Calculated properties

Sn<sub>2</sub>CdPb<sub>2</sub>S<sub>5</sub> (R-3m) / optB86b-vdW (remark: doubtful: it includes the strain energy of another functional's geometry) / formation energy: -0.63 eV per atom
NbRbBr<sub>3</sub> (P6<sub>3</sub>/mmc) / r2SCAN / formation energy: -1.37 eV per atom
Mn<sub>5</sub>CuS<sub>8</sub> (F-43m) / r2SCAN / formation energy: -0.86 eV per atom
Ga<sub>9</sub>Pt<sub>2</sub>Sr<sub>3</sub> (Immm) / r2SCAN / formation energy: -0.60 eV per atom
Ba<sub>2</sub>SiOSe<sub>3</sub> (P2<sub>1</sub>/m) / r2SCAN / formation energy: -2.01 eV per atom
half-Heusler NiTiGe / r2SCAN / formation energy: -0.75 eV per atom
Cu2Cd0.5Zn0.5GeSe4 (I-42m), random alloy / r2SCAN / formation energy: -0.42 eV per atom
TlNiAlF6 (P312) / r2SCAN+U / formation energy: -2.92 eV per atom
Pb<sub>2</sub>CdMgSb<sub>4</sub> (I-4) / LDA (remark: doubtful: it includes the strain energy of another functional's geometry) / formation energy: 0.08 eV per atom
Lu<sub>2</sub>Br<sub>3</sub> (C2/m) / r2SCAN+rVV10 / formation energy: -1.62 eV per atom
Pd<sub>2</sub>RhBa<sub>6</sub> (Pnnm) / r2SCAN / formation energy: -0.37 eV per atom
AlGa<sub>2</sub>Zr (P-3m1) / r2SCAN / formation energy: -0.48 eV per atom